First-principles data

Formula; Symmetry; Theory; Result
Zn2CuAl2Te6; P1; r2SCAN; volume of the conventional unit cell (Z = 1) 325.9 Å³
Ag2O; Fm-3m; r2SCAN; volume of the conventional unit cell (12 atoms) 185.9 Å³